First-principles data

Crystal, Space group, Functional, Result
Pd5Fe3, Cmmm, r2SCAN meta-GGA, average second-order on-site IFC of Fe atoms 94 N/m; average second-order on-site IFC of Pd atoms 151 N/m
SrCs2P2O7, C2/c, r2SCAN meta-GGA, "dE_g/dP 113 meV/GPa; theoretical hydrostatic deformation potential of the gap (dE_g/dlnV) -5.37 eV; theoretical direct band gap deformation potential ∂Eg,dir/∂ln V -5.37 eV; K 47.5 GPa"
C14H13AgBF4N5, P-1, r2SCAN+rVV10 shifted to the HSE06 gap, refractive index n at 27° from [100] (λ = 589 nm) 1.54; RI at 589 nm (vibration direction 10° from b) 1.81; refractive index at 589 nm at 28° to the c axis 2.22
CoCaP, C2/m, r2SCAN meta-GGA, interband contribution to ε2 at 0.5 eV 15; interband contribution to ε2 at 0.75 eV 31; interband contribution to ε2 at 1 eV 30; interband contribution to ε2 at 1.25 eV 21; interband contribution to ε2 at 1.5 eV 18; interband contribution to ε2 at 2 eV 12